Simulation summary

When Ag2 Mg3 in I4/mmm is calculated with r2SCAN meta-GGA, the phonon-limited resistivity at 300 K along the best direction is 4.25 μΩ cm.